Simulation summary

[r2SCAN] radium zirconium tin oxide (Ra₂ZrSnO₆) (space group Fm3̄m, no. 225): r2SCAN gap without the coupling = 4.43 eV
[r2SCAN+SOC] Pd3AgAuSn (space group Pm): volume = 16.5 Å³ per atom
[r2SCAN+rVV10] B1 Br4 Li1 (space group P4̄2c, no. 112): electron mass (in the ab plane) = 1.9 m_e, electron mass (along c) = 0.74 m_e
[HSE06] Al1 As2 Ga5 P4 (space group Cm, no. 8): shortest distance between two atoms = 2.357 Å
[r2SCAN with HSE06's shift] amorphous IZO (In:Zn = 67:33) (remark: a learned potential made the glass): refractive index at 633 nm = 2.158
[r2SCAN] CuAu II, V_Cu⁰, Cu-rich: defect formation energy = 0.45 eV
[r2SCAN+U] NaSrPuCl6 (space group P-31c): net moment = 0.56 μB per atom
[r2SCAN] Cs1 H3 Mg1 N2 (space group Pnma, no. 62): distance to the next valence band = 0.00 eV
[r2SCAN] BaTi4(PO4)6 (space group R-3): electronic permittivity = 3.59, ionic permittivity = 11.5, refractive index = 1.90, birefringence = 0.027, reflectance below the gap = 0.096, electronic polarisability = 51.2 Å³ per formula unit
[r2SCAN] intermetallic Ca₃Pd₇Zn₂ (space group R3̄m, no. 166): unscreened plasma energy of free electrons = 3.42 eV, lowest plasmon = 8.13 eV, plasmonic quality −ε1/ε2 at 633 nm = 0.46, sunlight absorbed by an opaque piece = 39 %, daylight through a 10 nm film = 28 %, width of hyperbolic range = 0.00 eV
[r2SCAN] Cu2ZnSnS4 (space group I-42m), 119Sn Mössbauer spectrum: isomer shift against CaSnO3 or SnO2 (Sn) = 1.63 mm/s, quadrupole splitting (Sn) = -0.12 mm/s, field gradient Vzz (Sn) = 1.45 ×10²¹ V/m², field gradient's asymmetry (Sn) = 0.00
[r2SCAN+rVV10] TlInGa2Br8 (space group I-4m2): electrons per atom (filled shells, Tl 6s) = 2.0, band centre from the valence band top (filled shells, Tl 6s) = -3.62 eV, electrons per atom (filled shells, Tl 6p) = 0.8, electrons per atom (filled shells, In 5s) = 1.9, band centre from the valence band top (filled shells, In 5s) = -1.93 eV, electrons per atom (filled shells, In 5p) = 0.8
[r2SCAN+rVV10] lanthanum tin iodide (La₂SnI₈) (space group C2/m, no. 12): energy above hull = 25 meV/atom, cohesive energy = 3.55 eV/atom, density = 5.22 g/cm³, formation energy with spin-orbit coupling = -1.389 eV/atom
[r2SCAN on a learned potential's paths] strontium lutetium oxide (SrLu₂O₄) (space group Cmcm, no. 63), V_O migration, ion charge: -2, path: the easiest: migration barrier = 1.34 eV
[r2SCAN] La4Pt (space group I4/m): plasma frequency = 2.73 eV, rms Fermi velocity = 3.53 ×10⁵ m/s, resistivity times mean free path = 24.4 ×10⁻¹⁶ Ω m², lowest plasma frequency = 2.65 eV, highest plasma frequency = 2.87 eV, resistivity times mean free path along best axis = 21.9 ×10⁻¹⁶ Ω m²
[r2SCAN+rVV10 with HSE06 band edges] P4/mmm TiAl(101) on Fdd2 PtF4(100) (remark: this method failed a lab check: a barrier's change between two metals on one substrate): electron barrier = 1.71 eV, hole barrier = 1.59 eV
[WC] intermetallic EuMgZnAl (space group F4̄3m, no. 216), at 1.5 GPa: density of states within about 0.2 eV of the Fermi level = 0.689 states/eV per atom, mean Fermi velocity = 3.936 10⁵ m/s, spin polarisation near the Fermi level = 47.87 %, largest spin moment on one atom = 6.600 μB
[r2SCAN] MgSiAsP (space group I212121): energy of formation = -0.47 eV per atom
[r2SCAN+rVV10] intermetallic BaPd₂Zn₂ (space group I4/mmm, no. 139): shear modulus = 21 GPa, Young's modulus = 58 GPa
[r2SCAN+rVV10] W3Ru5B2 (space group P4/mbm), (210) surface: surface energy = 3.07 J/m²
[PBEsol] InBi (space group P4/mmm), at 4 GPa (remark: doubtful): mean Fermi velocity = 9.202 10⁵ m/s
[r2SCAN+U] B3 Cr1 O9 Sr3 (space group R3̄, no. 148): other spins edge below the valence band top = 0.64 eV, other spins edge above the conduction band bottom = 0.90 eV
[r2SCAN] (1 0 0) intermetallic SrAg surface (space group Pnma, no. 62), top layer Sr, then Ag: outer atoms move out from slab middle (Sr) = -0.14 Å
[r2SCAN shifted to the HSE06 gap + spin-orbit coupling] intermetallic Ba₂SrBi₂ (space group Ibam, no. 72): calculated onset above band gap = 0.42 eV, onset of direct absorption at 10 per μm = 1.70 eV, direct absorption at 589 nm = 29 per μm, efficiency of an ideal solar cell 0.5 μm thick by direct absorption = 8.2 %